With PBEsol, we obtain for PtCo8Rh2 (C2/m) a cell volume V (22 atoms) of 254.6 Å³.
Calculations on Bi2GaNaRb2 (Ibam) with r2SCAN+rVV10 yield a cell volume V (Z = 4) of 864.7 Å³.
With r²SCAN, we obtain for IrHf2 (Fd-3m) a cell volume V of 1882 Å³, a number of atoms in the cell of 96 and a volume per atom of 19.60 Å³.
With r²SCAN, we obtain for L12 Pb3La a cell volume V (Z = 1) of 120.6 Å³ and a volume per atom of 30.16 Å³.
Calculations on pyrochlore Y2Ti2O7 (Fd-3m) with r²SCAN yield a cell volume V of 1029 Å³ and a number of atoms in the cell of 88.
Calculations on SrSb2F10 (Cc) with r2SCAN+rVV10 yield a cell volume V (52 atoms) of 758.2 Å³.
Calculations on KRbSb2S4 (C2) with r2SCAN+D3(BJ) yield a cell volume V (16 atoms) of 483.7 Å³.
With HSE06, we obtain for Al5As4Sb (I-4m2) a cell volume V of 482.7 Å³ and a number of formula units Z of 2.
Calculations on Pd2RbCs3Te2Se2 (P1) with PBEsol yield a cell volume V (10 atoms) of 335.0 Å³.
Calculations on MnWB2 (Amm2) with r²SCAN yield a cell volume V of 76.48 Å³ and a number of formula units Z of 2.
With r2SCAN+rVV10, we obtain for Au2ICl (Amm2) a cell volume V of 234.2 Å³ and a number of formula units Z of 2.
With r2SCAN+rVV10, we obtain for NiSc3C4 (Immm) a cell volume V (16 atoms) of 176.5 Å³.